1. chalcopyrite BeSiN2: a calculation of effective masses (r2SCAN on HSE06's structure, without spin-orbit coupling) absolute CBM offset between spin channels 0.00 eV, energy of the next band above the CBM at the same k-point, relative to the CBM 2.78 eV, minimum splitting between the top two valence bands near the VBM 0.00 eV, minimum eigenvalue of the hole effective-mass tensor 1.09 m_e, largest principal effective mass of holes 1.11 m_e, energy separation between the VBM and the opposite-spin valence band edge 0.00 eV